| Compound | Space group | System | Method | Remark | Result |
|---|---|---|---|---|---|
| trigonal Ir₂Co₇Ni | P3m1 | pressurized to 5 GPa | DFT (PBEsol) | - | volume 11.2 Å³/atom |
| RbFeF4 | P4/mbm | - | r2SCAN+U | - | density 3.89 g/cm³ |
| amorphous B₄₆H₂₇N₂₇ (density 2.363 g/cm³) | - | - | r2SCAN+rVV10 | a learned potential made the glass; the glass is under strong stress | electronic dielectric constant 5.97; static dielectric constant 9.75 |
| triclinic C₂₀H₁₆Cl₂O₄S₂ | P1̄ | - | r2SCAN+rVV10 | - | energy above hull 242 meV/atom; cohesive energy 4.98 eV/atom; density 1.68 g/cm³ |
| hexagonal La₂Zn₆Ge₃ | P6̄2m | - | r2SCAN meta-GGA | - | quadrupole coupling size (Ge) 22.7 MHz; highest NQR line (Ge) 3.78 MHz |
| tetragonal Ti₆ScInN₂ | P4/mmm | - | PET-OMAD-S (machine-learned potential) | - | bulk modulus 145 GPa |
| monoclinic potassium tetrafluoropalladate(II) | C2/m | - | r2SCAN meta-GGA | - | static permittivity 4.8 |
| rhombohedral Ca₃La₃Cu₁₆Al₇ | R3m | - | r2SCAN meta-GGA | - | volume 16.8 Å³/atom |
| cubic dimagnesium carbide | Fm3̄m | - | HSE06 hybrid DFT | - | electronic permittivity 7.57; refractive index 2.75; birefringence 0.000; reflectance below the gap 0.218; electronic polarisability 6.53 Å³ per formula unit |
| tetragonal CuBS₂ | I4̄2d | shear strain of +3.38% between the [110] and [001] directions | HSE06 hybrid DFT | - | mean distance to the nearest neighbour 2.018 Å; shortest distance from S to its first shell of neighbours 1.923 Å; longest distance from S to its first shell of neighbours 1.954 Å |
| monoclinic Sn₃TeSeI₂ | Cm | - | AM05 | doubtful: it includes the strain energy of another functional's geometry | energy of mixing from Sn3Se2I2 and Sn3Te2I2 in the C2/m structure 2.789 meV/atom |
| orthorhombic CuTe(001)/rhombohedral B₆O(101̄1) contact | - | - | r2SCAN+rVV10 with HSE06 band edges | this method failed a lab check: a barrier's change between two metals on one substrate | electron barrier 1.65 eV; hole barrier 1.15 eV |
| orthorhombic strontium thioaluminate | Fddd | - | r2SCAN with HSE06 band edges | - | n type limit below conduction band 0.71 eV |
| interface of Ba₀.₅Ca₀.₅ZrO₃ with PbZrO₃ on PbZrO₃(001) | - | - | a dielectric-dependent hybrid with spin–orbit coupling | - | hole barrier from the first layer into the second -1.208 eV; computed first layer's gap 5.547 eV; computed second layer's gap 3.495 eV |
| tetragonal V₃As₂ | P4/m | - | r2SCAN meta-GGA | - | absorption of a small sphere in water (400 to 700 nm) 13 μm²/μm³; absorption of a small sphere in water (700 to 1350 nm) 4.9 μm²/μm³ |
| cubic ScMgNiCu | F4̄3m | - | r2SCAN meta-GGA | - | plasma frequency 6.11 eV; rms Fermi velocity 5.97 ×10⁵ m/s; resistivity times mean free path 8.11 ×10⁻¹⁶ Ω m² |
| rhombohedral Ag₂F₃ | R3̄c | - | r2SCAN meta-GGA | - | colour CIELAB (L*) 26; colour CIELAB (a*) 25; colour CIELAB (b*) 12; colour CIELAB (C*) 28 |
| monoclinic ZnAu₂F₈ | P2₁/c | Zn on the Au site, under the most favorable growth conditions for the defect | r2SCAN with HSE06 band edges | further charges may be stable | formation energy with Fermi level at valence band top (charge 0) 1.32 eV; formation energy with Fermi level at valence band top (charge -1) 3.62 eV |
| P63/mmc AgCoO2(10-10) on Fd-3m Ge(110) | - | - | r2SCAN+rVV10 | - | work of separation 1.29 J/m²; shortest distance across 1.91 Å; interface dipole 0.0966 eV |
| rhombohedral silver hexafluorotantalate | R3̄ | - | r2SCAN+rVV10 | - | density 5.52 g/cm³; energy above competing phases 13 meV/atom; cohesive energy 5.06 eV/atom |
| hexagonal TbCo₃B₂(0001) surface | P6/mmm | terminated by half a plane of Co, with TbB₂ beneath | r2SCAN meta-GGA | - | work function 3.94 eV |
| tetragonal Al₃P₂As | P4̄m2 | neutral Al vacancy defect (site 2 of 4), 48-atom simulation cell, with respect to the elemental phases | PET-OMat-S (machine-learned potential) | doubtful: the cell, or its vacuum, may be too small for this result | defect formation energy 3.93 eV |
| orthorhombic BaIn | Cmcm | conduction electrons | r2SCAN with spin–orbit coupling | The undoped crystal's own electrons and holes change the coefficient by 10 μV/K or more up to 10²¹ per cm³ at 300 K, up to 10²¹ at 600 K and up to 10²¹ at 900 K, and the second set's often at heavier doping and lower temperature too. Those values, of which some even have their sign reversed, hang on the overlap, and on giving electrons and holes the same relaxation time. r2SCAN can close a real gap. HSE06 gives these bands no gap | Seebeck coefficient at 900 K (doping 1e+18 per cm³) -12 μV/K; Seebeck coefficient at 900 K (doping 1e+19 per cm³) -12 μV/K; Seebeck coefficient at 900 K (doping 1e+20 per cm³) -14 μV/K; Seebeck coefficient at 900 K (doping 1e+21 per cm³) -29 μV/K |
| tetragonal MoCo₄Al₅ | P4/mmm | biaxially strained by -1.2% in the (001) plane | r2SCAN meta-GGA | - | strain normal to the (001) plane 2.180 % |
| tetragonal BaMn₂V₂O₈ | I4₁/acd | T/K = 300 | r2SCAN+U | - | frequency below which heat is carried in 100 nm grains (50%) 57 cm-1; frequency below which heat is carried in 100 nm grains (90%) 226 cm-1 |
| cubic MgNbFe₄ | F4̄3m | - | r2SCAN meta-GGA | - | wavelength (dip in reflectance) 490 nm; reflectance (dip in reflectance) 52 % |
| orthorhombic NiRu₂Pt | Pmma | - | r2SCAN meta-GGA | - | sizes of spin moments (with spin-orbit coupling, Ni) 0.40 μB |
| monoclinic Dy₂OS₂ | P2₁/c | Tm substituting for Dy, 4e (0.08, 0.14, 0.32) | r2SCAN with HSE06 band edges | - | unpaired electrons outside 4f shells (charge +1) 1; unpaired electrons outside 4f shells (charge 0) 0.00 |
| orthorhombic CaBi₂S₄ | Pnma | - | r2SCAN+rVV10 shifted to the HSE06 gap | - | refractive index at 589 nm (along a) 3.43; refractive index at 589 nm (along b) 3.41; refractive index at 589 nm (along c) 3.41 |
| tetragonal Ag₅Al₄ | I4/mmm | - | PET-OMat-S (machine-learned potential) | - | elastic constant C44 16.07 GPa; Poisson's ratio (Hill average) 0.406; longitudinal speed of sound in a polycrystal 4.019 km/s; transverse speed of sound in a polycrystal 1.599 km/s; elastic Debye temperature 210.3 K |
| monoclinic Ce₂WMoN₆ | P2₁/c | - | r2SCAN meta-GGA | - | mean interband ε2 from 800 to 2500 nm 20 |
| monoclinic C₇H₄OBr₂ | P2₁/m | - | r2SCAN+rVV10 | - | quadrupole coupling size (Br) 552 MHz; highest NQR line (Br) 278 MHz |